Computed values

Compound & Space group & Method & Result \\
\hline
Mg₄TeS₃O₁₆ & P4̄3m, no. 215 & r²SCAN & cell volume 506.1 Å³; number of atoms in the cell 24; volume per atom 21.09 Å³ \\
SrTiO3 & R-3 & rigid-ion Morse (force field) & cell volume (hexagonal axes, 30 atoms) 410.8 Å³ \\
Mg2LaYZn4In2 & C222 & GGA-PBEsol & cell volume (Z = 2) 421.7 Å³ \\
VO₃ & P6₃22, no. 182 & GGA-PBEsol & cell volume 89.91 Å³; number of atoms in the cell 8 \\
GeSc₂Se₂Te₂ & Imm2, no. 44 & GGA-PBE & cell volume 373.4 Å³; number of formula units Z 2 \\
Sr2MgB2O6 & C2/m & GGA-PBEsol & cell volume 246.2 Å³; number of formula units Z 2 \\
Ag3SbTe4 & I-42m & optB88-vdW & cell volume (16 atoms) 539.2 Å³ \\
Pt₂WTa₅ & P4̄m2, no. 115 & GGA-PBE & cell volume 137.8 Å³; number of atoms in the cell 8 \\
InKO₂ & P6₃/mmc, no. 194 & PBE0 & cell volume 115.6 Å³; number of atoms in the cell 8; volume per atom 14.45 Å³ \\
GeTiO₃ & P4mm, no. 99 & optB88-vdW & cell volume (5 atoms) 63.64 Å³; volume per atom 12.73 Å³ \\
InZnHf₂ & P4/mmm, no. 123 & PET-OMAD-S (machine-learned potential) & cell volume (4 atoms) 76.48 Å³; volume per atom 19.12 Å³ \\
MgCu₂SbSe₄ & I4̄2m, no. 121 & r²SCAN+rVV10 & cell volume (16 atoms) 390.2 Å³ \\
rocksalt ScN & - & GGA-PBE & cell volume (8 atoms) 92.22 Å³ \\
Na₃NiAsO₇C & P2₁/m, no. 11 & HSE & cell volume 315.4 Å³; number of atoms in the cell 26 \\
ordered CrSe₁.₅S₀.₅ & P3m1, no. 156 & r²SCAN+rVV10 & cell volume 116.9 Å³; number of atoms in the cell 6; volume per atom 19.48 Å³ \\
TaAs & Fm-3m & HISS & cell volume 140.3 Å³; number of atoms in the cell 8 \\
Mo₂Pb₃CaO₁₀ & Pmm2, no. 25 & r²SCAN+rVV10 & cell volume (Z = 1) 281.5 Å³ \\
Y₂CH₂ & P3̄m1, no. 164 & GGA-PBEsol & cell volume 67.34 Å³; number of atoms in the cell 5 \\
PbTa₂ & Cmcm, no. 63 & SG4 & cell volume (12 atoms) 231.6 Å³ \\
K₄Cs₂IBr₅ & Cmmm, no. 65 & r²SCAN+D4 & cell volume 1025 Å³; number of atoms in the cell 24 \\
Au₃AgLi₄O₄ & C2/m, no. 12 & r²SCAN & cell volume 300.5 Å³; number of formula units Z 2; volume per atom 12.52 Å³ \\
Al₃Cu₂Au & P4/mmm, no. 123 & SevenNet-l3i5 (machine-learned potential) & cell volume (Z = 1) 87.19 Å³ \\
GaTa₂C & R3̄m, no. 166 & TM & cell volume (hexagonal axes, Z = 3) 170.8 Å³ \\
VLa₂CaO₆ & P2₁/c, no. 14 & r²SCAN+U & cell volume (20 atoms) 267.0 Å³ \\
ZnPt₄Pd₅ & Pmmm, no. 47 & r²SCAN & cell volume (Z = 1) 148.9 Å³ \\
ZrSrTeO₆ & P312, no. 149 & r²SCAN+rVV10 & cell volume 132.0 Å³; number of atoms in the cell 9 \\
Nb₄C₃N & Pm3̄m, no. 221 & r²SCAN & cell volume (8 atoms) 90.70 Å³ \\
La5Au2Bi & I4/mcm & r²SCAN & cell volume (32 atoms) 1011 Å³; volume per atom 31.60 Å³ \\
NaBiTi2O6 & Imm2 & vdW-DF3-opt1 & cell volume (20 atoms) 228.9 Å³ \\
Mn₃BaS₄ & Pnma, no. 62 & r²SCAN & cell volume (Z = 4) 758.4 Å³ \\
Re₂Cr₂LiF₁₅ & C2/c, no. 15 & r²SCAN+U & cell volume (80 atoms) 992.8 Å³; volume per atom 12.41 Å³ \\
TaScC₂ & R3̄m, no. 166 & HSE & cell volume (hexagonal axes, Z = 3) 139.3 Å³ \\